DFT results

When a (001)-oriented surface of Co4MnGe6 (I-42m, #121) (4.3 Å thick layer) is calculated with HSE06 (remark: doubtful: it includes the strain energy of another functional's geometry), the E_surf is 1.31 J m⁻².
When Tc2AgNaO8 (P-3m1, #164) is calculated with r2SCAN, the formation energy from the elements is -1.46 eV/atom.
We ran r2SCAN+U on MoVGaO6 (P4_2nm, #102) and found that its antiferromagnetic transition temperature is 25 K, its T_ord (mean field) is 51 K, its θ_CW is 44 K, its spin wave (SW) bandwidth W_SW is 55 meV, its fastest spin-wave speed is 2.2 km/s and its slowest magnon speed is 0.79 km/s.
When ilmenite SnTiO3 is calculated with r2SCANh, the magnetic moment per atom is 0.00 μB per atom.
When NiBaC2 (Amm2, #38) is calculated with r2SCAN, the conduction-band effective mass is 1.20 m0.
When SnZrF6 (P2/c, #13) is calculated with r2SCAN+rVV10 with HSE06 band edges, the p-type doping limit above the VBM is 1.39 eV and the n-type doping limit below the CBM is 1.78 eV.
When Mn6HgS7 (I-4m2, #119) is calculated with r2SCAN, the formation energy from the elements is -0.93 eV/atom.
When Fe4Sc3Ge4 (Immm, #71) is calculated with r2SCAN, the magnetic moment per atom is 0.00 μB per atom.
When GdBaLiO3 (Cmcm, #63) is calculated with r2SCAN, the energy above the convex hull is 0.0 meV atom⁻¹, the cohesion energy is 5.68 eV/atom and the density is 6.42 g/cm3.
When the O 1s core level of Sr2Ti6O13 (C2/m) is calculated with r2SCAN+U, the binding energy with respect to the top of the valence band is 530.37 eV.
When the YCu2/AlN (0001) contact is calculated with r2SCAN, the interfacial energy γ is 1.34 J m⁻².
We ran r2SCAN+D4 on Mg2GaHg5Te8 (I-42m) (far pair) (remark: doubtful) and found that its total spin magnetic moment of the cell is 0.500 μ_B and its maximum site-projected spin moment is 0.115 μ_B.
When Sr9Ni7O21 (R-3c) (at 300 K) is calculated with r2SCAN+U, the third-order force as a percentage of the second-order force for classical thermal displacements is 15, the four-phonon percentage of the total scattering rate of heat-carrying phonons is 8 and the percentage contribution of tunneling to thermal conductivity is 44.
When NiVO(AsO4) (C2/c) is calculated with a test of r2SCAN+U's magnetic order (no splitting calculated), the average altermagnetic spin splitting (HSE06) is 0.000 eV.
When ZnPt3Zr2 (P4mm, #99) is calculated with r2SCAN, the ρλ along the worst axis is 24.9 ×10⁻¹⁶ Ω m².
When AlNa2Si3ON5 (P3_1, #144) is calculated with HSE06, the calculated band gap is 5.33 eV.
When Mg3Nb2O8 (C2/m) is calculated with r2SCAN, the elastic stiffness constant C46 is -25.8 GPa.
When U3HgCs2S8 (Cm, #8) is calculated with r2SCAN+rVV10, the spin contribution to the total magnetic moment with SOC is 3.68 μB per formula unit.
We ran GFN1-xTB (tight binding) on B5PAs3Sb (R3m, #160) ((0001) plane strained biaxially by +1%) and found that its harmonic mean of the directional hole effective masses is 0.190 m0.
We ran r2SCAN+D3(BJ) on a sheet of HgTeCl (P-1) (2 layers) and found that its surface ionization energy is 5.57 eV.
When GaF3 (Im-3, #204) is calculated with r2SCAN, the calculated band gap is 6.12 eV. As measured, GaF3 (R-3c) has a band gap of 9.8 eV.
When AgRh (P-3m1, #164) (lattice parameters set to RhPd values) is calculated with HSE06, the D(E) averaged from about 0.2 eV below to about 0.2 eV above E_F is 0.585 states/eV per atom and the mean magnitude of the group velocity on the Fermi surface is 5.769 10⁵ m/s.
When AlCoSb (F-43m, #216) is calculated with PBEsol+DMFT, the maximum long-time d-shell magnetic moment in the paramagnetic phase is 0.095 μ_B, the largest unscreened (instantaneous) d-shell local moment is 1.294 μ_B and the effective mass enhancement is 1.214.
We ran r2SCAN+U+rVV10 on Co2CeBr8 (C2/c, #15) and found that its largest sphere-integrated spin magnetic moment is 2.55 μ_B and its energy by which the best altermagnetic configuration is favored over the best non-altermagnetic one is -1.1 meV per magnetic atom.